According to DFT (r2SCAN), eta-AuSn4 [Ccce] (uniaxial ε_[100] = +1.6%, ε⊥ = 0) has a mean distance to the nearest neighbour of 2.906 Å, a shortest distance from Sn to its first shell of neighbours of 2.906 Å and a longest distance from Sn to its first shell of neighbours of 3.088 Å. According to DFT (r2SCAN), monoclinic Pd5S2(001) surface [C2/c] (thickness t = 10.7 Å) has a mean distance to the nearest neighbour of 2.298 Å, a distance between the film's outermost nuclei of 10.20 Å and a shortest distance between two atoms of 2.207 Å. According to DFT (r2SCAN), cubic ZrSn6 [Fm-3m] (constrained to the ZrIn6 lattice) has a mean distance to the nearest neighbour of 3.149 Å and a mean distance from the Sn site to its 10 nearest neighbours of 3.149 Å. According to DFT (r2SCAN), rhombohedral Nb2GaC(11-20) surface [R-3m] (thickness t = 6.2 Å) has a mean distance to the nearest neighbour of 2.275 Å, a distance between the film's outermost nuclei of 4.684 Å and a shortest distance between two atoms of 2.089 Å. According to r2SCAN+rVV10, NbSnPtS6 [P3m1] (+2.25% shear strain between [1-100] and [11-20]) has a mean distance to the nearest neighbour of 2.468 Å, a shortest distance from Sn to its first shell of neighbours of 2.525 Å and a longest distance from Sn to its first shell of neighbours of 2.551 Å. According to DFT (r2SCAN), guanajuatite (Bi2Se3) (biaxially strained by +1.5% in the (001) plane, cell otherwise fixed) has a mean distance to the nearest neighbour of 2.768 Å, a shortest distance from Se to its first shell of neighbours of 2.707 Å and a longest distance from Se to its first shell of neighbours of 3.247 Å. At the DFT (r2SCAN) level, monoclinic Y2Al3Si2(100) surface [C2/m] (thickness t = 9.9 Å) shows a mean distance to the nearest neighbour of 2.664 Å, a distance between the film's outermost nuclei of 8.424 Å and a shortest distance between two atoms of 2.417 Å. At the DFT-PBEsol level, orthorhombic Mn6Rh5Pd(010) surface [Cmmm] (thickness t = 12.7 Å) shows a mean distance to the nearest neighbour of 2.556 Å, a distance between the film's outermost nuclei of 10.74 Å and a shortest distance between two atoms of 2.478 Å. According to DFT (r2SCAN), Cr8Co [I4/mmm] (+4.5% biaxial strain in the (001) plane, other dimensions held) (remark: doubtful) has a mean distance to the nearest neighbour of 2.484 Å, a shortest distance from Cr to its first shell of neighbours of 2.483 Å and a longest distance from Cr to its first shell of neighbours of 2.595 Å. According to r2SCAN+D3(BJ), 1T''-VTe2 [C2/m] (+5.4% shear, axes [100] and [010]) has a mean distance to the nearest neighbour of 2.607 Å, a shortest distance from V to its first shell of neighbours of 2.539 Å and a longest distance from V to its first shell of neighbours of 2.783 Å. According to DFT (r2SCAN), orthorhombic Hf2Ga2Al(100) surface [Fdd2] (thickness t = 4.7 Å) has a mean distance to the nearest neighbour of 2.639 Å, a distance between the film's outermost nuclei of 3.767 Å and a shortest distance between two atoms of 2.528 Å. According to DFT (r2SCAN), LaZnSn2Si [I4mm] (on the lattice of LaZnAl2Si) has a mean distance to the nearest neighbour of 2.549 Å and a mean distance from the Sn site to its 4 nearest neighbours of 2.647 Å.